First-principles data

We ran rMS-RPBEl on Ta2Nb5 (space group I4/mmm, no. 139) and found that its density of states within about 0.2 eV of the Fermi level is 1.444 states/eV per atom. We ran DFT (r2SCAN) on KLa4Zn2GeAsO5 (space group P21/m, no. 11) and found that its formation energy is -2.4 eV per atom.